When a bismuth-site vacancy in tetragonal Bi2ErO4Cl (space group No. 123) (in the growth regime where the defect forms most readily) is calculated with r2SCAN with HSE06 band edges (remark: further charges may be stable), the E_f(q = +3, EF = E_VBM) is 2.23 eV, the E_f(q = +2, EF = E_VBM) is 2.33 eV, the E_f(q = +1, EF = E_VBM) is 3.10 eV, the E_f(q = 0, EF = E_VBM) is 4.21 eV, the E_f(q = -1, EF = E_VBM) is 5.61 eV and the E_f(q = -2, EF = E_VBM) is 6.32 eV.